At the r2SCAN meta-GGA level, Ru$_2$HfGa (Fm$\bar{3}$m, cubic) shows a spectral width of the hyperbolic region of 0.00 eV, a metric chroma (C*) of 17, a L* value of 76, a redness (a*) of -10, a CIELAB yellow-blue coordinate b* of 14 and a minimum principal-axis plasma energy ħω_p,min of 4.60 eV. According to r2SCAN + spin-orbit coupling, hexagonal GaTe (P63/mmc) (remark: The undoped crystal's own electrons and holes change the coefficient by 10 μV/K or more up to 10¹⁸ per cm³ at 600 K and up to 10¹⁹ at 900 K, and the second set's often at heavier doping and lower temperature too. Those values hang on the gap, and on giving electrons and holes the same relaxation time. r2SCAN usually makes a gap too narrow. HSE06 gives these bands a gap of 0.78 eV) has a σ/τ (undoped, 300 K) of 0.00029 ×10¹⁸ per Ω m s, a σ/τ (undoped, 600 K) of 0.059 ×10¹⁸ per Ω m s and a σ/τ (undoped, 900 K) of 0.45 ×10¹⁸ per Ω m s. According to r2SCAN meta-GGA, Ca$_2$BiScO$_6$ (P2$_1$/c, monoclinic) has an elastic stiffness C44 of 86.3 GPa, an elastic stiffness C55 of 70.2 GPa, an elastic stiffness C66 of 84.0 GPa, an elastic stiffness C15 of -0.4 GPa, an elastic stiffness C25 of 1.1 GPa and an elastic stiffness C35 of 0.9 GPa. According to r2SCAN meta-GGA, Cu$_3$AsSe$_4$ (P$\bar{4}$3m, cubic) has a bulk modulus K of 69 GPa.